## cubic Rb2NaMoCl6 (Fm-3m)
r2SCAN+U+rVV10 results
mean-field critical temperature: 5.5 K
paramagnetic Curie–Weiss temperature: -17 K
width of the magnon spectrum: 1.9 meV
maximum spin-wave velocity: 1.5 km/s

## triclinic AgPbAsO4 (P-1)
DFT-HSE06 results
remark: doubtful
electron band mass: 0.73 mₑ